crystal & space group & method & result \\
\hline
Ag5Au7 & C2/m & DFT (r2SCAN) & Ag 4d electron count per atom (filled states) 9.9; occupied Ag 4d band center relative to the Fermi level -4.63 eV; Au 5d electron count per atom (filled states) 9.8; occupied Au 5d band center relative to the Fermi level -4.29 eV \\
CuCr4SnSe8 & F-43m, #216 & DFT (r2SCAN) & Cu 3d electron count per atom (filled states) 9.8; occupied Cu 3d band center relative to the Fermi level -2.20 eV; Cr 3d electron count per atom (filled states) 4.7; occupied Cr 3d band center relative to the Fermi level -2.85 eV; Sn 5s electron count per atom (filled states) 1.5; occupied Sn 5s band center relative to the Fermi level -7.71 eV \\
Co5Zn2SiB2 & P4/mbm, #127 & DFT (r2SCAN) & B 2p electron count per atom (filled states) 2.8; occupied B 2p band center relative to the Fermi level -4.97 eV \\
NiPS & P213 & DFT (r2SCAN) & Ni 3d electron count per atom (filled states) 8.7; occupied Ni 3d band center relative to the Fermi level -3.09 eV; P 3p electron count per atom (filled states) 3.4; occupied P 3p band center relative to the Fermi level -4.72 eV; S 3p electron count per atom (filled states) 4.5; occupied S 3p band center relative to the Fermi level -5.09 eV \\
calcium iridate (CaIrO3) & P6322, #182 & DFT (r2SCAN) & Ir 5d electron count per atom (filled states) 6.7; occupied Ir 5d band center relative to the Fermi level -3.97 eV; O 2p electron count per atom (filled states) 5.0; occupied O 2p band center relative to the Fermi level -4.34 eV \\
Sr6Au2Zn & Fmmm & r2SCAN+rVV10 & Au 5d electron count per atom (filled states) 9.9; occupied Au 5d band center relative to the Fermi level -4.55 eV; Zn 3d electron count per atom (filled states) 10; occupied Zn 3d band center relative to the Fermi level -7.18 eV \\
Ca6LaZn2 & C2/m & DFT (r2SCAN) & La 5d electron count per atom (filled states) 2.8; occupied La 5d band center relative to the Fermi level -1.02 eV; La 4f electron count per atom (filled states) 0.1; occupied La 4f band center relative to the Fermi level -0.58 eV; Zn 3d electron count per atom (filled states) 10; occupied Zn 3d band center relative to the Fermi level -7.08 eV \\
PbPtF6 & R-3m & DFT (r2SCAN) & F 2p electron count per atom (filled states) 5.5; occupied F 2p band center relative to the valence band maximum -3.62 eV \\
Y2Nb3Ge4 & Pnma, #62 & DFT (r2SCAN) & Y 4d electron count per atom (filled states) 2.2; occupied Y 4d band center relative to the Fermi level -2.36 eV; Nb 4d electron count per atom (filled states) 4.3; occupied Nb 4d band center relative to the Fermi level -2.01 eV; Ge 4s electron count per atom (filled states) 1.3; occupied Ge 4s band center relative to the Fermi level -8.96 eV \\
AuAlSe2 & I-42m, #121 & r2SCAN+rVV10 & Au 5d electron count per atom (filled states) 9.6; occupied Au 5d band center relative to the valence band maximum -3.15 eV; Al 3p electron count per atom (filled states) 1.7; Se 4p electron count per atom (filled states) 4.5; occupied Se 4p band center relative to the valence band maximum -2.94 eV \\
BiCdO2Cl & P21/m & r2SCAN+rVV10 & O 2p electron count per atom (filled states) 5.1; occupied O 2p band center relative to the valence band maximum -2.08 eV; Cl 3p electron count per atom (filled states) 5.6; occupied Cl 3p band center relative to the valence band maximum -2.01 eV \\
SrInUBr6 & P-31c & r2SCAN+U & Br 4p electron count per atom (filled states) 5.5; occupied Br 4p band center relative to the valence band maximum -3.32 eV \\
Ni2PaTeO8 & Cmmm, #65 & r2SCAN+U & Ni 3d electron count per atom (filled states) 8.1; occupied Ni 3d band center relative to the Fermi level -2.80 eV; Pa 6d electron count per atom (filled states) 1.5; occupied Pa 6d band center relative to the Fermi level -3.76 eV; Pa 5f electron count per atom (filled states) 1.6; occupied Pa 5f band center relative to the Fermi level -2.11 eV \\
LaPt4Bi & F-43m, #216 & DFT (r2SCAN) & Bi 6s electron count per atom (filled states) 1.8; occupied Bi 6s band center relative to the Fermi level -11.29 eV; Bi 6p electron count per atom (filled states) 2.9; occupied Bi 6p band center relative to the Fermi level -3.85 eV \\
Ti2V11 & R-3m, #166 & DFT (r2SCAN) & Ti 3d electron count per atom (filled states) 2.9; occupied Ti 3d band center relative to the Fermi level -1.00 eV; V 3d electron count per atom (filled states) 4.0; occupied V 3d band center relative to the Fermi level -1.27 eV \\
LiCm2RuO6 & P21/c & DFT (r2SCAN) & O 2p electron count per atom (filled states) 4.8; occupied O 2p band center relative to the valence band maximum -2.92 eV \\